trigonal Ca₆Sn₂O in P-3m1, (10-10) facet, 11.9 Å film by HISS -> E_vac − E_VBM 3.79 eV
orthorhombic MnWSb₇(BF₄)₇F₃₆ in Cmm2, (010) facet by r2SCAN+rVV10 -> E_vac − E_VBM 7.46 eV
Cs2H2SiP4O14 in P-1, (001) surface, ending in O over Cs, from the bulk band edges by DFT-r2SCAN -> E_vac − E_VBM 6.84 eV
monoclinic Cu₂InGaTe₂Se₂ in C2, (20-1) facet, terminated by Te over CuGa, from the bulk band edges by r2SCAN+rVV10 -> E_vac − E_VBM 4.89 eV
monoclinic Ca₃Ga₂P₄ in C2/c, (110) facet, terminated by Ca over P, from the bulk band edges by DFT-r2SCAN -> E_vac − E_VBM 3.32 eV
tetragonal LaInOSe₂ in P4/nmm, (101) facet, 7.8 Å film by DFT-r2SCAN -> E_vac − E_VBM 4.34 eV
trigonal potassium germanium fluoride, (01-11) facet, terminated by 2 F over F, from the bulk band edges by DFT-HSE06 -> E_vac − E_VBM 10.65 eV
orthorhombic CsBeAsO₄ in Pna2₁, (010) facet, terminated by O over Cs, O and Be, from the bulk band edges by DFT-HSE06 -> E_vac − E_VBM 6.77 eV
trigonal InBSb₂ in P3m1, (11-20) facet, 4.0 Å film by r2SCAN+D3(BJ) -> E_vac − E_VBM 5.12 eV
cubic ordered In₀.₇₅Al₀.₂₅Sb in P-43m, (110) facet, terminated by In₂Sb₂ over InAlSb₂, from the bulk band edges by DFT-HSE06 -> E_vac − E_VBM 4.91 eV
monoclinic Ga₂Se₃ (gallium sesquiselenide) in C2/m, (20-1) facet by DFT-r2SCAN -> E_vac − E_VBM 5.78 eV
monoclinic Ca₅MnO₆ in C2/m, (101) facet, terminated by Ca₅MnO₆ over Ca₅MnO₆, from the bulk band edges by DFT-HSE06 -> E_vac − E_VBM 4.16 eV
monoclinic PbAs₂Po₄ in C2/m, (001) facet by r2SCAN+rVV10 -> E_vac − E_VBM 4.68 eV
orthorhombic Mg₂Cd₂ZnS₅ in Imm2, (100) facet, 4.0 Å film by DFT-r2SCAN -> E_vac − E_VBM 6.35 eV
orthorhombic Ga₂Te₃ (gallium sesquitelluride) in Imm2, (130) facet by DFT-r2SCAN -> E_vac − E_VBM 5.61 eV
monoclinic HfTeSe₄ in C2/m, two-dimensional crystal, 3 layers by HSE03+SOC -> E_vac − E_VBM 5.63 eV
monoclinic La₂ScInO₆ in P2₁/c, (010) facet, 11.3 Å film by DFT-PBEsol -> E_vac − E_VBM 5.53 eV
CuAu-ordered InAlAs2 in P-4m2, (100) surface, ending in InAs over AlAs, from the bulk band edges by r2SCAN+rVV10 -> E_vac − E_VBM 5.23 eV
tetragonal ordered In₀.₅Al₀.₅N in I-42d, (110) facet, terminated by N over InAl, from the bulk band edges by DFT-HSE06 -> E_vac − E_VBM 6.28 eV
monoclinic Cs₂Po₅ in C2/m, (001) facet, 10.6 Å film by HSEsol -> E_vac − E_VBM 3.55 eV
K2SnBr6 in P4/mnc, (101) surface, ending in Br over KBr, from the bulk band edges by r2SCAN+rVV10 -> E_vac − E_VBM 6.77 eV
zircon-type holmium vanadate, (100) facet, 3.6 Å film by DFT-HSE06 -> E_vac − E_VBM 8.12 eV
trigonal Ni₂Al₂Ge₂O₉ in P-3c1, (01-12) facet by r2SCAN+U -> E_vac − E_VBM 6.15 eV
pyrite-type GeN₂, (110) facet, terminated by N over Ge₂N₂, from the bulk band edges by DFT-HSE06 -> E_vac − E_VBM 6.39 eV
Al4GeO8 in C2/m, (20-1) surface by DFT-r2SCAN -> E_vac − E_VBM 8.43 eV
rhombohedral Cs₂Cu₃SnF₁₂ in R-3m, (0001) facet, terminated by 3 F over 3 Cu, from the bulk band edges by DFT-HSE06 -> E_vac − E_VBM 8.18 eV
tetragonal SrMgSbF in P4/nmm, (101) facet, terminated by Sb over MgF, from the bulk band edges by DFT-HSE06 -> E_vac − E_VBM 5.12 eV
Na2Mn3Cl8 in R-3m, (11-23) surface, ending in 0.5 Cl (out of 2 Cl) over half a plane of Mn, 1.5 Cl (out of 2 Cl) and Cl, from the bulk band edges by DFT-HSE06 -> E_vac − E_VBM 7.62 eV
orthorhombic Rb₂AgCl₃ in Pnma, (100) facet, terminated by Rb over Cl (out of AgCl), Rb, Cl, Ag (out of AgCl) and Cl, from the bulk band edges by DFT-HSE06 -> E_vac − E_VBM 5.09 eV
monoclinic Ba₂HfSnS₆ in P2₁/c, (101) facet by r2SCAN+rVV10 -> E_vac − E_VBM 4.99 eV
orthorhombic RbBaMnO₄ in Pnma, (210) facet, terminated by O over O, from the bulk band edges by r2SCAN+U -> E_vac − E_VBM 4.99 eV
monoclinic Rb₂LiLa(BO₃)₂ in P2₁/c, (010) facet, terminated by 2 O over B, from the bulk band edges by DFT-HSE06 -> E_vac − E_VBM 6.40 eV